DFT results

compound	symmetry	functional	result
Ba4CaO5	I4/mmm	GGA-PBEsol	unit cell volume 393.3 Å³; number of formula units Z 2
Cs2K3AgAs2	R3m	r2SCAN+rVV10	volume of the unit cell (hexagonal axes) 823.0 Å³; number of atoms in the cell 24; volume per atom 34.29 Å³
RaTm$_2$Se$_4$	Pnma	r²SCAN	unit cell volume 810.0 Å³; number of atoms in the cell 28; volume per atom 28.93 Å³
KTaS3	P21	r2SCAN+rVV10	volume of the conventional unit cell 248.0 Å³; number of atoms in the cell 10; volume per atom 24.80 Å³
K$_2$PtC$_2$	P$\bar{3}$m1	GGA-PBE	unit cell volume 122.7 Å³; number of atoms in the cell 5; volume per atom 24.54 Å³
Ba$_2$SbNbO$_6$	P4/mmm	GGA-PBEsol	cell volume 147.8 Å³; number of atoms in the cell 10; volume per atom 14.78 Å³
Al$_2$BSb$_3$	I$\bar{4}$m2	TM	cell volume (Z = 2) 300.0 Å³
PbSnSSe	R3m	WC	unit cell volume (hexagonal axes, Z = 3) 400.0 Å³; volume per atom 33.34 Å³
Mg$_3$As$_2$Cl$_{12}$	Cm	r2SCAN+rVV10	volume of the conventional unit cell 919.0 Å³; number of atoms in the cell 34
NbMo$_{15}$	Pm$\bar{3}$m	r2SCAN+SOC	unit cell volume (Z = 1) 252.1 Å³
AgLiHgSiS4	I-4	HSE	cell volume V (Z = 2) 345.0 Å³
Zn$_2$SeTe	P3m1	PBEsol+D3	cell volume 101.0 Å³; number of formula units Z 1
La$_5$GaSn$_2$	I4/mcm	r2SCAN+rVV10	conventional cell volume 1024 Å³; number of atoms in the cell 32
monoclinic caustic soda	-	GGA-PBEsol	cell volume V 62.11 Å³; number of formula units Z 2; volume per atom 10.35 Å³
lutetium orthotantalate	P$\bar{4}$m2	GGA-PBE	cell volume V 67.09 Å³; number of atoms in the cell 6
Co$_3$Ga$_2$Al	P4/mmm	BEEF-vdW	unit cell volume 71.40 Å³; number of formula units Z 1